Within r2SCAN+rVV10, Ba2MnScSe5 (space group Cmc21) is found to have an occupied Se 4p band center relative to the Fermi level of -1.99 eV.

La8Ge3PTe4 (space group R-3m) was studied in r2SCAN+rVV10, where its occupied Ge 4p band center relative to the Fermi level equals -1.17 eV, its P 3p orbital occupancy per atom equals 3.9, its occupied P 3p band center relative to the Fermi level equals -2.36 eV, its Te 5s orbital occupancy per atom equals 1.6, its occupied Te 5s band center relative to the Fermi level equals -11.60 eV and its Te 5p orbital occupancy per atom equals 4.5.

LaAgAs2 (space group Pbcm) was studied in DFT-r2SCAN, where its occupied As 4s band center relative to the Fermi level equals -10.58 eV, its As 4p orbital occupancy per atom equals 3.7 and its occupied As 4p band center relative to the Fermi level equals -2.66 eV.

Within r2SCAN+rVV10, In4SnBi4 (space group I4/m) is found to have an occupied Sn 5p band center relative to the Fermi level of -3.20 eV, a Bi 6s orbital occupancy per atom of 1.8, an occupied Bi 6s band center relative to the Fermi level of -10.69 eV, a Bi 6p orbital occupancy per atom of 3.0 and an occupied Bi 6p band center relative to the Fermi level of -2.75 eV.